r²SCAN run on BeCdSi2As4(100) slab (#82) finished: surface formation energy = 0.7 J m⁻²
r2SCAN+U+rVV10 run on NiSb2F12 (P-1), (001) surface, ending in F over F, F and Sb finished: surface formation energy = 0.1 J m⁻²
HSE06 run on BaIrP (Cmce), (001) surface, 11.5 Å film (remark: doubtful: it includes the strain energy of another functional's geometry) finished: surface formation energy = 1.4 J m⁻²
r²SCAN run on MgBe2Se3(100) slab (#36) finished: surface formation energy = 0.4 J m⁻²